Computed values

Sr2PtAu3Al4 in P-4m2 by r2SCAN (remark: metallic, and in good metals electrons carry most of the heat) -> bulk over shear modulus 3.09, longitudinal sound speed 3.79 km/s, transverse sound speed 1.80 km/s, mean sound speed 2.03 km/s, Debye temperature 219 K, minimum lattice thermal conductivity 0.54 W/(m K)